Simulation summary

formula & space group & method & remark & total spin moment [μB/formula unit] \\
\hline
MnCoCdSi & #99 & WC & another spin order may be lower & 2.51 \\
CuOsF$_6$ & #148 & r²SCAN & - & 3.00 \\